Calculated properties

r²SCAN run on inverse perovskite Pr3SnN finished: unit cell volume (Z = 1) = 129.1 Å³
MACE-MPA-0 (machine-learned potential) run on Zr3Bi2Sb [Cmcm] finished: conventional cell volume (24 atoms) = 595.4 Å³
GGA-PBEsol run on PdNiGeSi [Pmc21] finished: cell volume V (8 atoms) = 110.8 Å³
LAK run on Ge2ZrTiO6 [Fm-3m] finished: unit cell volume = 520.5 Å³, number of atoms in the cell = 40, volume per atom = 13.01 Å³
HSE run on AgInTeS [I212121] finished: unit cell volume (Z = 4) = 466.9 Å³
r²SCAN run on Zn2TeS [I-42d] finished: cell volume = 379.2 Å³, number of formula units Z = 4
r²SCAN run on BaB2C4 [Ama2, no. 40] finished: volume of the unit cell = 372.4 Å³, number of formula units Z = 4
r²SCAN run on CaCu3Co4O12 [Immm, no. 71] finished: unit cell volume = 376.8 Å³, number of atoms in the cell = 40
r²SCAN run on Ba5Bi2O9(O2) [C2, no. 5] finished: unit cell volume (Z = 4) = 1244 Å³
vdW-DF-cx run on MnPtPdNi [Pmmm, no. 47] finished: unit cell volume (Z = 1) = 53.56 Å³, volume per atom = 13.39 Å³
r²SCAN run on Ni3Sb [P6_3/mmc, no. 194] finished: unit-cell volume = 100.5 Å³, number of formula units Z = 2, volume per atom = 12.56 Å³
r²SCAN run on BaB2GeO6 [R-3, no. 148] finished: unit-cell volume (hexagonal axes, Z = 3) = 352.0 Å³
r²SCAN run on SrPb3Cu2O6 [C2, no. 5] finished: cell volume V = 358.2 Å³, number of atoms in the cell = 24, volume per atom = 14.92 Å³
SOGGA run on Ta3Ru4Al [Cmmm, no. 65] finished: unit cell volume = 236.5 Å³, number of atoms in the cell = 16
HSE run on Nb2Mn4GeSi [P4/mmm, no. 123] finished: volume of the conventional unit cell = 102.5 Å³, number of formula units Z = 1
PET-OMAD-S (machine-learned potential) run on ZrN (zirconium(III) nitride) [P6_3/mmc, no. 194] finished: cell volume (4 atoms) = 46.93 Å³
PBE+U run on Na2SrV2O7 [I4/mmm, no. 139] finished: cell volume V (24 atoms) = 290.2 Å³, volume per atom = 12.09 Å³
r²SCAN run on Li4MnCrN4 [Pmmn, no. 59] finished: volume of the unit cell (Z = 2) = 200.0 Å³
r2SCAN+rVV10 run on Ba4ThSb2Se3 [R3m] finished: conventional cell volume (hexagonal axes) = 1107 Å³, number of atoms in the cell = 30, volume per atom = 36.91 Å³
MACE-MPA-0 (machine-learned potential) run on Zn7S5SeTe [R3m, no. 160] finished: cell volume V (hexagonal axes) = 755.3 Å³, number of atoms in the cell = 42
GGA-PBEsol run on cubic indium mononitride finished: unit cell volume (Z = 4) = 124.2 Å³
LDA run on InHBr2 [I4/mcm, no. 140] (remark: doubtful: it relaxed to a cell whose proportions differ from the given one's by over 8%) finished: unit-cell volume (Z = 4) = 380.9 Å³
r²SCAN run on Mg12Cu2Zn7 [P-3, no. 147] finished: unit cell volume (21 atoms) = 372.5 Å³
CHGNet 0.3.0+D3(BJ) (machine-learned potential) run on ReO3-type scandium(III) fluoride finished: unit cell volume (Z = 1) = 66.51 Å³, volume per atom = 16.63 Å³
PBE+U run on Ca2FeTaO6 [P2_1/m, no. 11] finished: unit cell volume = 240.8 Å³, number of formula units Z = 2, volume per atom = 12.04 Å³
r2SCANh run on triclinic disilver dimolybdate finished: volume of the conventional unit cell = 293.0 Å³, number of atoms in the cell = 22
LDA run on cubic cadmium difluoride finished: cell volume V = 148.6 Å³, number of formula units Z = 4
PET-OMat-S (machine-learned potential) run on La2AuSi3 [P-6m2, no. 187] finished: unit cell volume = 135.6 Å³, number of formula units Z = 1
SevenNet-l3i5 (machine-learned potential) run on Pd4AuCuSn2 [Amm2, no. 38] finished: volume of the unit cell = 268.3 Å³, number of formula units Z = 2
WC run on Ca3GaO [Pm-3m, no. 221] finished: cell volume (5 atoms) = 106.4 Å³, volume per atom = 21.28 Å³
r²SCAN run on ScNbO4 [P-1] finished: conventional cell volume = 355.0 Å³, number of formula units Z = 4
vdW-DF-cx run on Li4PdPt3H4 [P4mm, no. 99] finished: unit cell volume (Z = 1) = 115.0 Å³